ZrZn$_{2}$Si (space group P4/mmm) by PBEsol -> volume of the conventional unit cell (4 atoms) 61.75 Å³
Y$_{3}$Pt$_{4}$Ga$_{4}$ (space group Immm) by PBE -> unit-cell volume (Z = 2) 425.3 Å³
ZrHfC2 (space group P4/mmm) by PBE -> cell volume V 51.21 Å³, number of formula units Z 1, volume per atom 12.80 Å³
V6CuNi (space group Pm-3) by LDA -> cell volume 96.61 Å³, number of formula units Z 1, volume per atom 12.08 Å³
Ti2Ni3Bi3 (space group P-1) by r²SCAN+rVV10 -> cell volume V (32 atoms) 633.9 Å³
CdHgZn2Se3Te (space group P1) by HSE06 -> unit cell volume 219.2 Å³, number of formula units Z 1
C15 Be$_{2}$Cu by RPBE -> unit cell volume 221.7 Å³, number of atoms in the cell 24, volume per atom 9.239 Å³
La$_{3}$N$_{2}$Br$_{3}$ (space group Cmcm) by r²SCAN+rVV10 -> volume of the conventional unit cell 784.0 Å³, number of formula units Z 4
trirutile nickel tantalate by vdW-DF-cx -> cell volume 202.5 Å³, number of formula units Z 2, volume per atom 11.25 Å³
WNi (space group P4/mmm) by PBEsol -> cell volume V (Z = 1) 25.92 Å³, volume per atom 12.96 Å³
ScSiH (space group Cmcm) by r2SCAN -> unit-cell volume 149.3 Å³, number of atoms in the cell 12
Al2SbTe (space group P4/mmm) by r2SCAN -> cell volume V (Z = 1) 96.40 Å³
WZrC$_{2}$ (space group P-6) by PET-OMat-S (machine-learned potential) -> unit-cell volume 148.5 Å³, number of formula units Z 3
YSc$_{2}$N$_{3}$ (space group P-3m1) by PET-OMAD-S (machine-learned potential) -> unit cell volume (Z = 1) 73.00 Å³
In$_{2}$BiTe (space group R-3m) by OFR2 -> cell volume V (hexagonal axes) 352.4 Å³, number of atoms in the cell 12
Sn2Cr3Se8 (space group C2/m) by PBEsol -> conventional cell volume (Z = 2) 593.0 Å³